{"formula": "WFeSi", "sg": "No. 216", "case": "temperature: 300", "xc": "r2SCAN", "largest principal value of the r2SCAN BTE lattice thermal conductivity tensor at 300 K [W/m-K]": 37.72, "minimum principal component of κph(300 K) from the BTE at the r²SCAN level [W/m-K]": 37.72, "κL,max/κL,min at 300 K (r2SCAN, BTE)": 1.00, "direction-averaged phonon thermal conductivity of the isotopically pure crystal at 300 K from the Boltzmann transport equation with r2SCAN [W/m-K]": 38.85, "mean fractional phonon linewidth at T = 300 K from r²SCAN Boltzmann transport calculations [%]": 0.3, "off-diagonal fraction κOD/κL at 300 K (BTE, r2SCAN) [%]": 0.0}
{"formula": "K2HfAs6O12", "sg": "No. 14", "case": "temperature: 300", "xc": "r2SCAN", "largest principal value of the r2SCAN BTE lattice thermal conductivity tensor at 300 K [W/m-K]": 0.54, "direction-averaged phonon thermal conductivity of the isotopically pure crystal at 300 K from the Boltzmann transport equation with r2SCAN [W/m-K]": 0.41, "τ_4ph⁻¹/τ_tot⁻¹ for heat-carrying modes (r2SCAN-BTE, T = 300 K) [%]": 19, "phonon MFP at 50% of cumulative κL at 300 K from the Boltzmann transport equation with r2SCAN [nm]": 7.3}
{"formula": "RbBeB3N4", "sg": "No. 25", "case": "temperature: 300", "xc": "r2SCAN", "largest principal value of the r2SCAN BTE lattice thermal conductivity tensor at 300 K [W/m-K]": 29.23, "direction-averaged phonon thermal conductivity of the isotopically pure crystal at 300 K from the Boltzmann transport equation with r2SCAN [W/m-K]": 22.20, "τ_4ph⁻¹/τ_tot⁻¹ for heat-carrying modes (r2SCAN-BTE, T = 300 K) [%]": 13, "phonon MFP at 50% of cumulative κL at 300 K from the Boltzmann transport equation with r2SCAN [nm]": 20.0}
{"formula": "CaMgPt2O6", "sg": "No. 12", "case": "temperature: 300", "xc": "r2SCAN", "largest principal value of the r2SCAN BTE lattice thermal conductivity tensor at 300 K [W/m-K]": 23.89, "κ_lat along the lowest-conductivity axis (T = 300 K, r²SCAN) [W/m-K]": 5.29, "maximum-to-minimum directional phonon thermal conductivity ratio at 300 K from the r²SCAN functional": 4.5, "direction-averaged phonon thermal conductivity of the isotopically pure crystal at 300 K from the Boltzmann transport equation with r2SCAN [W/m-K]": 17.43, "mean fractional phonon linewidth ⟨Γ/ω⟩ at T = 300 K from r²SCAN [%]": 0.9, "τ_4ph⁻¹/τ_tot⁻¹ for heat-carrying modes (r2SCAN-BTE, T = 300 K) [%]": 5}
{"formula": "CeThN2Te", "sg": "P4/nmm", "case": "temperature: 300", "xc": "r2SCAN", "largest principal value of the r2SCAN BTE lattice thermal conductivity tensor at 300 K [W/m-K]": 11.67, "κ_lat along the lowest-conductivity axis (T = 300 K, r²SCAN) [W/m-K]": 1.90, "maximum-to-minimum directional phonon thermal conductivity ratio at 300 K from the r²SCAN functional": 6.2, "direction-averaged phonon thermal conductivity of the isotopically pure crystal at 300 K from the Boltzmann transport equation with r2SCAN [W/m-K]": 8.55, "mean fractional phonon linewidth ⟨Γ/ω⟩ at T = 300 K from r²SCAN [%]": 1.2, "off-diagonal fraction κOD/κL at 300 K (BTE, r2SCAN) [%]": 2}
{"formula": "LaGeSbO6", "sg": "No. 149", "case": "temperature: 300, grain: 20", "xc": "r2SCAN", "largest principal value of the r2SCAN BTE lattice thermal conductivity tensor at 300 K [W/m-K]": 9.67, "direction-averaged phonon thermal conductivity of the isotopically pure crystal at 300 K from the Boltzmann transport equation with r2SCAN [W/m-K]": 8.91, "τ_4ph⁻¹/τ_tot⁻¹ for heat-carrying modes (r2SCAN-BTE, T = 300 K) [%]": 4, "phonon MFP at 50% of cumulative κL at 300 K from the Boltzmann transport equation with r2SCAN [nm]": 28.6}
{"formula": "K2Na3TlO4", "sg": "No. 26", "case": "temperature: 300", "xc": "r2SCAN", "largest principal value of the r2SCAN BTE lattice thermal conductivity tensor at 300 K [W/m-K]": 1.25, "direction-averaged phonon thermal conductivity of the isotopically pure crystal at 300 K from the Boltzmann transport equation with r2SCAN [W/m-K]": 1.07, "τ_4ph⁻¹/τ_tot⁻¹ for heat-carrying modes (r2SCAN-BTE, T = 300 K) [%]": 10, "phonon MFP at 50% of cumulative κL at 300 K from the Boltzmann transport equation with r2SCAN [nm]": 14.4}
{"formula": "post-perovskite NaZnF3", "sg": "Cmcm", "case": "temperature: 300", "xc": "r2SCAN", "largest principal value of the r2SCAN BTE lattice thermal conductivity tensor at 300 K [W/m-K]": 3.66, "κ_lat along the lowest-conductivity axis (T = 300 K, r²SCAN) [W/m-K]": 1.78, "maximum-to-minimum directional phonon thermal conductivity ratio at 300 K from the r²SCAN functional": 2.1, "direction-averaged phonon thermal conductivity of the isotopically pure crystal at 300 K from the Boltzmann transport equation with r2SCAN [W/m-K]": 2.80, "mean fractional phonon linewidth at T = 300 K from r²SCAN Boltzmann transport calculations [%]": 5.4, "phonon MFP at 50% of cumulative κL at 300 K from the Boltzmann transport equation with r2SCAN [nm]": 5.1}
{"formula": "wolframite-type scandium tantalate", "case": "temperature: 300", "xc": "r2SCAN", "largest principal value of the r2SCAN BTE lattice thermal conductivity tensor at 300 K [W/m-K]": 12.07, "direction-averaged phonon thermal conductivity of the isotopically pure crystal at 300 K from the Boltzmann transport equation with r2SCAN [W/m-K]": 9.57, "τ_4ph⁻¹/τ_tot⁻¹ for heat-carrying modes (r2SCAN-BTE, T = 300 K) [%]": 3, "phonon MFP at 50% of cumulative κL at 300 K from the Boltzmann transport equation with r2SCAN [nm]": 43.3, "r2SCAN phonon thermal conductivity in the a direction at 300 K from Boltzmann transport theory [W/m-K]": 9.63, "phonon thermal conductivity along b at 300 K from r²SCAN Boltzmann transport calculations [W/m-K]": 7.05}
{"formula": "praseodymium oxyselenide (Pr2O2Se)", "sg": "No. 164", "case": "temperature: 300", "xc": "r2SCAN", "largest principal value of the r2SCAN BTE lattice thermal conductivity tensor at 300 K [W/m-K]": 14.80, "direction-averaged phonon thermal conductivity of the isotopically pure crystal at 300 K from the Boltzmann transport equation with r2SCAN [W/m-K]": 13.53, "τ_4ph⁻¹/τ_tot⁻¹ for heat-carrying modes (r2SCAN-BTE, T = 300 K) [%]": 6, "phonon MFP at 50% of cumulative κL at 300 K from the Boltzmann transport equation with r2SCAN [nm]": 48.3}